| formula | space group | method | remark | result |
|---|---|---|---|---|
| C₉H₉Br₂CuN₂ | C2/m | HSE06 + SOC | The electrons are so heavy that they may hop rather than move in bands, which the calculation assumes | intrinsic electrical conductivity divided by the relaxation time at 600 K 5.3e-05 ×10¹⁸ per Ω m s; intrinsic electrical conductivity divided by the relaxation time at 900 K 0.0033 ×10¹⁸ per Ω m s |
| Ni(111) on Sc2Si2O7(110) (thortveitite structure) | - | r²SCAN+rVV10 with HSE06 band edges | - | Φ_Bn 2.11 eV |
| DyCrO₄ | I4₁22 | r²SCAN+U | - | hole effective mass m_h* in the (001) plane 9.8 m0; hole effective mass along the c axis 3.0 m0 |
| Zr₂Ti₄N₃S₃ | C2/c | DFT (r2SCAN) | - | V_zz(Zr) -1.30 ×10²¹ V/m²; electric field gradient asymmetry η at the zirconium nucleus 0.95; Zr quadrupolar coupling constant C_Q (absolute value) 5.55 MHz; highest Zr NQR frequency 1.48 MHz |